Computed values

zinc-blende AlSb | DFT-PBEsol | volume of the unit cell 234.7 Å³ | number of formula units Z 4 | volume per atom 29.34 Å³
Li2PdGa in F-43m | optB88-vdW | volume of the unit cell 228.7 Å³ | number of formula units Z 4 | volume per atom 14.29 Å³
hexagonal AlCNbW in P63mc | DFT-PBEsol | volume of the unit cell (8 atoms) 109.2 Å³
YGaAl2N4 in Pmm2 | optPBE-vdW | volume of the unit cell (8 atoms) 101.2 Å³ | volume per atom 12.66 Å³
monoclinic Mo3S3Se2Te in Cm | DFT (LDA) | volume of the unit cell 345.7 Å³ | number of atoms in the cell 18 | volume per atom 19.20 Å³
monoclinic Ba3P4Zn2 in C2/m | r²SCAN+SOC | volume of the unit cell (Z = 2) 466.6 Å³ | volume per atom 25.92 Å³
monoclinic AlNb in P21/m | PET-OMAD-S (machine-learned potential) | volume of the unit cell 65.72 Å³ | number of formula units Z 2
CoCN2 in P63/mmc | vdW-DF2 | volume of the unit cell (8 atoms) 77.93 Å³ | volume per atom 9.742 Å³
Sr2PtN2 in I4/mmm | r²SCAN+rVV10 | volume of the unit cell 188.0 Å³ | number of atoms in the cell 10 | volume per atom 18.80 Å³
rhombohedral Cd2Hg2MgTe5 in R3m | DFT-r2SCAN | volume of the unit cell (hexagonal axes) 1052 Å³ | number of formula units Z 3
tetragonal GeTiW in P4/nmm | DFT-HSE06 | volume of the unit cell 91.42 Å³ | number of atoms in the cell 6
rhombohedral HgMgTe5Zn3 in R3m | DFT-r2SCAN | volume of the unit cell (hexagonal axes) 927.5 Å³ | number of formula units Z 3